First-principles data

According to HSE06, Ti on Zr's site in ZrO2 [Pca21] has a PL FWHM (300 K, hole capture, initial charge -1) of 0.69 eV.
According to r2SCAN with HSE06 band edges, Mg on In's site in CaIn2O4 [Fd-3m] (remark: further charges may be stable) has an emission FWHM at 300 K for electron capture in charge state 0 of 0.62 eV.
At the r2SCAN with HSE06 band edges level, a Na vacancy defect in Na2UO2(P2O7) [Pna2_1] (4a site at (0.03, 0.02, 0)) (remark: further charges may be stable) shows an emission FWHM at 300 K for electron capture in charge state 0 of 0.75 eV.
At the r2SCAN with HSE06 band edges level, a Ge vacancy defect in Zn2Ge2AsP3 [C2] shows a PL FWHM (300 K, hole capture, initial charge -2) of 0.32 eV.
At the r2SCAN with HSE06 band edges level, interstitial O in Ca2ZnO3 [Cmc21] shows a PL FWHM (300 K, hole capture, initial charge -2) of 0.55 eV.
According to r2SCAN with HSE06 band edges, a Sr vacancy defect in Sr5Ge2N6 [C2/c] (at (0.16, 0.41, 0.72), Wyckoff 8f) (remark: further charges may be stable) has an emission FWHM at 300 K for electron capture in charge state -1 of 0.47 eV.
According to r2SCAN with HSE06 band edges, a S vacancy defect in AgAlSeS [Cc] has a PL FWHM (300 K, hole capture, initial charge -1) of 0.34 eV.
According to r2SCAN with HSE06 band edges, substitutional Sn on the In site in Cu2In2TeS3 [C2] has a PL FWHM (300 K, hole capture, initial charge 0) of 0.33 eV.
According to r2SCAN with HSE06 band edges, substitutional Ta on the Zr site in ZrF4 [P2_1/c] (remark: further charges may be stable) has a PL FWHM (300 K, hole capture, initial charge 0) of 0.81 eV.
At the r2SCAN with HSE06 band edges level, an O self-interstitial in Rb2WO4 [C2/m] shows a PL FWHM (300 K, hole capture, initial charge -1) of 0.84 eV.
According to r2SCAN with HSE06 band edges, F vacancy in SrCaMg2F8 [I-4] (site 8g at 0.18 0.75 0.83) (remark: From another starting structure this defect rearranged the whole cell, so a lower form exists, its energies are upper limits, and its levels may be wrong) has a PL FWHM (300 K, hole capture, initial charge 0) of 0.93 eV.
At the r2SCAN with HSE06 band edges level, V on Cu's site in AgCuCdSiS4 [I-4] shows an emission FWHM at 300 K for electron capture in charge state +2 of 0.34 eV.
At the r2SCAN with HSE06 band edges level, antisite Ge on the Sn sublattice in ordered Sn0.75Ge0.25O2 [Immm] (4f position, fractional coordinates 0.25, 0.5, 0) shows an emission FWHM at 300 K for electron capture in charge state +1 of 0.65 eV.
At the r2SCAN with HSE06 band edges level, Ta on Y's site in Ba2YTaO6 [Fm-3m] (remark: The perfect crystal gains by a distortion that a defect or a carrier set off in another calculation, so it is probably unstable at 0 K, and these numbers are for the undistorted form) shows a PL FWHM (300 K, hole capture, initial charge +1) of 0.72 eV.
According to r2SCAN+rVV10 with HSE06 band edges, a Ba self-interstitial in Ba2TiS4 [P2_1/m] (remark: further charges may be stable) has a PL FWHM (300 K, hole capture, initial charge +1) of 0.40 eV.
At the r2SCAN with HSE06 band edges level, interstitial Mn in beta-Si3N4 shows an emission FWHM at 300 K for electron capture in charge state +2 of 0.54 eV.
At the r2SCAN with HSE06 band edges level, a Ba vacancy defect in Ba2(BO3)Br [P-3m1] (2d (1/3, 2/3, z) with z = 0.07) (remark: further charges may be stable) shows an emission FWHM at 300 K for electron capture in charge state -1 of 0.72 eV.
According to r2SCAN with HSE06 band edges, interstitial O in BaTi5O11 [P21/c] (remark: further charges may be stable) has a PL FWHM (300 K, hole capture, initial charge -2) of 0.66 eV.
According to r2SCAN with HSE06 band edges, Ni on Cu's site in ErCuS2 [Pnma] has a PL FWHM (300 K, hole capture, initial charge -1) of 0.33 eV.
According to r2SCAN with HSE06 band edges, interstitial H in YCo3O6 [C2/m] has a PL FWHM (300 K, hole capture, initial charge 0) of 0.50 eV.
At the HSE06 level, interstitial Al in Al7BN8 [Cm] shows an emission FWHM at 300 K for electron capture in charge state +3 of 0.77 eV.
According to r2SCAN with HSE06 band edges, a S vacancy defect in olivine-type Ca2SiS4 (on the 8d position, fractional coordinates 0.17, 0.54, 0.27) (remark: further charges may be stable) has an emission FWHM at 300 K for electron capture in charge state +1 of 0.60 eV.
According to r2SCAN with HSE06 band edges, substitutional Mn on the Hf site in Ba2HfO4 [I4/mmm] (remark: further charges may be stable) has a PL FWHM (300 K, hole capture, initial charge -1) of 0.67 eV.
According to HSE06, a Sc self-interstitial in wolframite-type ScNbO4 [P2/c] has a PL FWHM (300 K, hole capture, initial charge +2) of 0.67 eV.
According to r2SCAN with HSE06 band edges, a S self-interstitial in Cd3BeS4 [I-42m] has an emission FWHM at 300 K for electron capture in charge state +1 of 0.38 eV.
According to r2SCAN with HSE06 band edges, a Ga vacancy defect in ZnGa2Se4 [P-42m] (remark: further charges may be stable) has a PL FWHM (300 K, hole capture, initial charge -1) of 0.31 eV.
According to DD-RSH-CAM, substitutional Ga on the C site in Si2(CN2)N2 [Aea2] has an emission FWHM at 300 K for electron capture in charge state 0 of 0.70 eV.
At the r2SCAN+rVV10 with HSE06 band edges level, substitutional Ni on the Zn site in ZnIn2TeSe3 [P1] shows a PL FWHM (300 K, hole capture, initial charge -1) of 0.24 eV.
At the r2SCAN with HSE06 band edges level, substitutional Ir on the Ge site in zinc-blende Ge0.5Si0.5 shows a PL FWHM (300 K, hole capture, initial charge -1) of 0.25 eV.
According to r2SCAN with HSE06 band edges, substitutional Zr on the Sm site in rhombohedral SmOF has a PL FWHM (300 K, hole capture, initial charge 0) of 0.69 eV.
At the r2SCAN with HSE06 band edges level, substitutional N on the O site in La2O2Se [P-3m1] shows an emission FWHM at 300 K for electron capture in charge state 0 of 0.44 eV.
At the r2SCAN+rVV10 with HSE06 band edges level, As on S's site in Cs3AsS4 [Pnma] (site 8d at 0.17 0.59 0.96) shows a PL FWHM (300 K, hole capture, initial charge -1) of 0.39 eV.